Ag3InHfTe4 (P-43m) by r²SCAN+rVV10 => silver 4d occupation number per atom 9.9, occupied Ag 4d band center relative to the valence band maximum -3.87 eV, indium 5s occupation number per atom 1.8, occupied In 5s band center relative to the valence band maximum -3.13 eV, indium 5p occupation number per atom 1.1, hafnium 5d occupation number per atom 3.0
K5TcO6 (C2/m) by r²SCAN => potassium 3p occupation number per atom 5.9, occupied K 3p band center relative to the valence band maximum -12.28 eV, technetium 4d occupation number per atom 4.2, occupied Tc 4d band center relative to the valence band maximum -4.20 eV, oxygen 2p occupation number per atom 5.0, occupied O 2p band center relative to the valence band maximum -1.48 eV
Ti2NiIr2AuAl2 (P-4m2) by r²SCAN => gold 5d occupation number per atom 9.5, band center ε_5d − E_F of occupied Au states -6.13 eV, aluminum 3p occupation number per atom 2.5, band center ε_3p − E_F of occupied Al states -4.12 eV
BaCdV2O7 (Pnma) by r²SCAN => barium 5p occupation number per atom 5.9, occupied Ba 5p band center relative to the valence band maximum -9.88 eV, cadmium 4d occupation number per atom 9.9, occupied Cd 4d band center relative to the valence band maximum -6.15 eV, vanadium 3d occupation number per atom 3.0, occupied V 3d band center relative to the valence band maximum -2.92 eV
Sr2InGeTe5 (Cmc2_1) by r²SCAN+rVV10 => indium 5s occupation number per atom 1.1, band center ε_5s − E_F of occupied In states -6.13 eV, indium 5p occupation number per atom 1.8, germanium 4s occupation number per atom 1.8, band center ε_4s − E_F of occupied Ge states -7.41 eV, germanium 4p occupation number per atom 2.2
Ti2VS6 (P-1) by r²SCAN+rVV10 => titanium 3d occupation number per atom 2.7, vanadium 3d occupation number per atom 3.7, band center ε_3d − E_F of occupied V states -2.76 eV, sulfur 3p occupation number per atom 4.5, band center ε_3p − E_F of occupied S states -3.08 eV
UVN2 (Pnma) by r²SCAN => nitrogen 2p occupation number per atom 3.8, band center ε_2p − E_F of occupied N states -4.89 eV
NbCoIr2 (Amm2) by r²SCAN => niobium 4d occupation number per atom 4.2, band center ε_4d − E_F of occupied Nb states -3.26 eV, cobalt 3d occupation number per atom 7.7, band center ε_3d − E_F of occupied Co states -2.27 eV, iridium 5d occupation number per atom 7.9, band center ε_5d − E_F of occupied Ir states -3.58 eV